According to DFT (PBEsol), Pb<sub>4</sub>SSe<sub>2</sub>Te in Imma (Imma order with 62% unlike pairs) has a volume per atom of 29.1 Å^3/atom.
At the PET-OMat-S (machine-learned potential) level, Ti<sub>2</sub>Co<sub>8</sub>Zn<sub>3</sub>InGa<sub>2</sub> in I4/mmm shows a volume per atom of 12.5 Å^3/atom.
According to PET-OMat-S (machine-learned potential), HfSnO<sub>4</sub> in Pmmm has a volume per atom of 12.7 Å^3/atom.
At the DFT-LDA level, YV<sub>2</sub>Ga<sub>2</sub> in I4/mmm (at 20 GPa) shows a volume per atom of 14.6 Å^3/atom.